Computed values

Within r2SCAN, ScIr2Ga7 (I4/mmm) is found to have an occupation n_3d per Sc atom of 2.1, an EF-referenced center of mass of the occupied Sc 3d partial DOS of -2.25 eV, an occupation n_5d per Ir atom of 8.1, an EF-referenced center of mass of the occupied Ir 5d partial DOS of -3.00 eV, an occupation n_4s per Ga atom of 1.1 and an EF-referenced center of mass of the occupied Ga 4s partial DOS of -6.70 eV.
Within PBEsol, TiNbAl (P63/mmc) (strained +1.2% in shear between [11-20] and [1-100]) (remark: without LO-TO splitting) is found to have a top zone-centre optical mode of 361 cm^-1.
Within r2SCAN, CaOsSi2 (Cmcm) is found to have a mass density of 6.39 g/cc, a cohesion energy of 5.34 eV per atom and a density of states at the Fermi level of 0.354 per eV per atom.
Within r2SCAN, La2AgP2O (C2/m) (600 K) is found to have a lattice thermal conductivity along the a axis of 0.94 W/(m·K), a phonon thermal conductivity along b of 2.3 W/(m·K) and a lattice thermal conductivity κl in the c direction of 1.2 W/(m·K).
Within r2SCAN, PtSb (P21/m) is found to have a lightness (L*) of 82, an a* value of -1, a b* coordinate in CIELAB colour space of 2 and a CIELAB chroma C* of 2.
H_i in Ga4GeSb2Te (I-42m) was studied in r²SCAN+rVV10 with HSE06 band edges, where its transition level (−1/+1) above Ev equals 0.40 eV and its transition level (−1/+1) below Ec equals 0.51 eV.
Within HSE06, Zn8TeSe7 (F-43m) is found to have a computed energy gap of 2.06 eV.
Within r2SCAN, Ta3GeC (Cmcm) is found to have a nearest-neighbour bond length d(Ta–C) of 2.14 angstrom and a nearest-neighbour bond length d(Ta–Ge) of 2.62 angstrom.
As_Se in rock salt MgSe was studied in DD-RSH-CAM, where its transition level (+1/+3) above Ev equals 0.72 eV, its transition level (+1/+3) below Ec equals 2.37 eV, its donor level (0/+1) above Ev equals 0.92 eV, its donor ionization energy (0/+1) equals 2.17 eV, its acceptor ionization energy (−1/0) equals 1.18 eV and its acceptor level (−1/0) below Ec equals 1.91 eV.
CaBiO3 (R3) (600 K) was studied in r2SCAN, where its κL equals 2.1 W/(m·K), its lattice thermal conductivity without isotope scattering equals 2.1 W/(m·K), its phonon thermal conductivity for a grain size of 100 nm equals 1.7 W/(m·K), its thermal diffusivity of the lattice equals 0.79 mm²/s, its CV equals 2.65 MJ/(m³ K) and its heat-capacity-weighted anharmonic phonon linewidth as a percentage of frequency equals 6.5.
Sc3Pd3Ge2Si (P-62m) was studied in r2SCAN, where its incompressibility equals 135 GPa.
thortveitite-type In2Si2O7 ([001] axis strained by +2%, remaining dimensions unchanged) was studied in PET-MAD-S 1.6 (machine-learned potential), where its wavenumber of the lowest-lying optical phonon at the Brillouin zone centre (negative if imaginary) equals 106.5 cm^-1.
Within PET-OMat-S (machine-learned potential), CrNiSe2 (P-31m) (using the TiCrSe2 cell parameters) (remark: doubtful: it relaxed to a cell whose proportions differ from the given one's by over 8%) is found to have a wavenumber of the lowest-lying optical phonon at the Brillouin zone centre (negative if imaginary) of 53.63 cm^-1.
the GaN–a-Al0.5Y0.5O1.29N0.14 interface was studied in r2SCAN (remark: a learned potential made the glass), where its ρ (insulator) equals 4.05 g/cc and its optical dielectric constant of the insulator equals 3.42.
BaAuIn2Sn (I4mm) was studied in r²SCAN+rVV10, where its mass density equals 8.23 g/cc, its formation energy ΔEcp relative to the most competing phases equals -26 meV atom⁻¹, its cohesion energy equals 3.60 eV per atom and its density of states at the Fermi level equals 0.33 per eV per atom.
Within r²SCAN shifted to the HSE06 gap, AgBi2CuO2Se2 (P-4m2) is found to have a long-wavelength refractive index of 3.23, an ε∞ of 10.4, a real part of the complex refractive index at 589 nm of 3.91, a long-wavelength birefringence of 0.119, a birefringence value (Δn) at λ = 589 nm of 0.160 and an absorption threshold for vertical transitions at α = 1 μm⁻¹ of 1.39 eV.